First-principles data

Within r²SCAN+rVV10, CsRbO [Pmmn, orthorhombic] is found to have a calculated band gap of 1.6 eV.
Within r²SCAN+U, 4H-BaCrO₃ is found to have a density of 6.14 g/cm³ and a states at Fermi level of 0.60 per eV per atom.
C15 NaAu₂ was studied in SevenNet-0 (machine-learned potential), where its lowest optical phonon at the zone centre (negative if imaginary) equals 42.88 cm⁻¹.
HoTiSi [P4/nmm, tetragonal] was studied in r²SCAN, where its density equals 6.56 g/cm³, its energy above competing phases equals -35 meV/atom and its states at Fermi level equals 0.41 per eV per atom.
thallium pyrovanadate [P3̄m1, trigonal] was studied in r²SCAN+U, where its density equals 7.21 g/cm³ and its energy above competing phases equals -18 meV/atom. Measurements on Tl4V2O7 (phase not stated) find a density of 8.21 g/cm³ (292 K).
Within DD-r²SCANH with spin-orbit coupling, HfOCl₂ [Immm, orthorhombic] is found to have a calculated band gap of 5.1 eV.
cubic KTO (initialized in the R3c phase) was studied in HSE06@PBE, where its calculated band gap equals 3.9 eV. In the lab, it shows a band gap of 3.5 eV (n-type).
Within LDA, magnesium germanium nitride [I4̄2d, tetragonal] is found to have a hole mass (harmonic mean over directions) of 0.568 m_e, a shear modulus (Hill average) of 82.71 GPa, a Young's modulus (Hill average) of 212.7 GPa, an elastic constant C11 of 255.7 GPa and an elastic constant C12 of 109.1 GPa.
Within HSE06, RbLaO₂ [R3̄m, rhombohedral] is found to have a calculated band gap of 4.9 eV.
Ac₂NiCrO₆ [I4/m, tetragonal] was studied in r²SCAN+U, where its formation energy equals -2.9 eV per atom.
Within r²SCAN+D3(BJ), a freestanding sheet of bismuth telluride iodide [P3m1, trigonal] (layer count 1) is found to have a cleavage energy of 0.2 J/m².
Within PBEsol, a C dopant on a N site (C_N) (site 6 of 6) in In₃Ga₂AlN₆ [Cm, monoclinic] (dopant: C, 8.33%) is found to have a lattice constant a of 12.26 Å, a lattice constant b of 3.350 Å, a lattice constant c of 8.034 Å, a mean distance from the doped site to its 4 nearest neighbours of 2.064 Å and a change in volume per atom of 0.771 %.
Within MACE-MPA-0+D3(BJ) (machine-learned potential), Al3BN2P2 [P-4m2] is found to have a lowest optical phonon at the zone centre (negative if imaginary) of 157.6 cm⁻¹.
LiMn2Ti3O8 [R-3m] (double counting: following, kelvin: 600) was studied in PBEsol+DMFT at 600 K, paramagnetic, where its paramagnet's gap by DMFT equals 0.0 eV, its paramagnet's largest lasting local moment along one axis by DMFT equals 4.8 μB and its largest instantaneous local moment along one axis by DMFT equals 4.81 μB.
zinc-blende beryllium telluride was studied in PBEsol, where its lattice constant a equals 5.612 Å, its density equals 5.134 g/cm³ and its mean distance to the nearest neighbour equals 2.430 Å. In the lab, it shows a = 5.59 Å (zincblende) and a density of 5.09 g/cm³ (zincblende, calculated (X-ray) density).
Within at 1064 nm, r²SCAN carried to HSE06's gap by Miller's rule, Pb(BF₄)₂ [P4̄, tetragonal] (wavelength: 1064) is found to have a phase-matched effective d at 1064 nm in the best direction of 0.56 pm/V, a phase-matched d²/n³ at 1064 nm of 0.10 pm²/V², a powder's d at 1064 nm of 0.52 pm/V and a largest d for like polarisations at 1064 nm of 0.71 pm/V.